Calculated properties

r2SCAN with HSE06 band edges run on monoclinic BaTeO3 in P2_1/m, no. 11, native oxygen interstitial (O(i)) (remark: further charges may be stable) finished: (-/2-) charge transition level above the VBM = 2.50 eV, (-/2-) charge transition level below the CBM = 1.40 eV
r2SCAN run on orthorhombic YCu5Al7 in Imm2, no. 44 finished: wavelength of the dip in reflectivity = 720 nm, R at the reflectance dip = 59 %
a fit to the RPA's screening (on r2SCAN's bands) run on BiNbO4 in C2/c finished: screening parameter μ = 1.37 Å⁻¹
r2SCAN run on orthorhombic BaRh2Zn2 in Fddd, no. 70 finished: atomic volume = 20.8 A^3/atom
r2SCAN+rVV10 run on tetragonal ZnIn2Se4 in P-42m, no. 111, temperature: 600 K finished: cutoff frequency for 50% of the phonon heat transport = 38 cm^-1, cutoff frequency for 90% of the phonon heat transport = 72 cm^-1
r2SCAN run on Ba2Mg0.5Zn0.5TeO6 in Fm-3m, no. 225, random alloy finished: average Mg–O bond length = 2.13 Å, average Zn–O bond length = 2.13 Å
r2SCAN+rVV10 run on P-3m1 PdTe2(0001)/I4_1/amd TiO2(101) interface (remark: this method failed a lab check: work of separation) finished: interface separation energy = 0.37 J/m²
r2SCAN run on monoclinic Cu2ZnSiTe3S (11-1) in Cm, no. 8, half a layer of Zn termination above Te, from the bulk band edges finished: surface ionization potential (IP) = 4.37 eV
HSE06 run on monoclinic Li2TbYTe4 in P2/m, no. 10 (remark: 4f levels left out) finished: computed band-gap energy = 1.01 eV
r2SCAN run on A15 Nb3Ga, Nb 3d core level, reference: niobium, in space group 229 finished: electron binding energy with the Fermi level taken as zero = 202.54 eV, core-electron binding energy shift (ΔCEBE) = 0.24 eV, initial-state contribution to the core-level shift = 0.30 eV, core-hole screening contribution to the binding energy shift = -0.06 eV
r2SCAN run on orthorhombic Pd6Cu2Al in Fmmm, no. 69 finished: incompressibility = 175 GPa
r2SCAN run on orthorhombic AgSe2 in Pnnm, no. 58 finished: λep = 0.55, Σλ_ν/λ for the three lowest phonon branches (ν = 1–3) = 32 %, superconducting Tc = 1.1 K, Tc^aniso = 1.2 K, critical temperature Tc estimated with McMillan's equation = 1.2 K, superconducting transition temperature from the Allen–Dynes formula = 1.2 K
r2SCAN with HSE06 band edges run on Hf3Mo in contact with a-Al2O3 (remark: a learned potential made the glass; doubtful) finished: barrier height ΦBp = 4.679 eV
HSE06 run on alpha-GaN, vacancy–scandium complex (VGa–ScGa) (remark: Sc_Ga–v_Ga can rearrange into a lower defect) finished: total magnetic moment in charge state -1 = 2 μB, total magnetic moment in charge state -2 = 1 μB, total magnetic moment in charge state -3 = 0 μB
HSE06+SOC run on wurtzite CdO in P63mc, holes finished: peak thermoelectric power factor per relaxation time at 300 K = 11 ×10¹⁰ W/(m K² s), peak thermoelectric power factor per relaxation time at 600 K = 32 ×10¹⁰ W/(m K² s), peak thermoelectric power factor per relaxation time at 900 K = 55 ×10¹⁰ W/(m K² s)
r2SCAN run on tetragonal CsOsO4 in I4_1/a, no. 88 finished: occupation n_5p per Cs atom = 6.0, occupied Cs 5p band centre relative to the VBM = -7.99 eV, occupation n_5d per Os atom = 4.8, occupied Os 5d band centre relative to the VBM = -7.21 eV, occupation n_2p per O atom = 4.7, occupied O 2p band centre relative to the VBM = -4.75 eV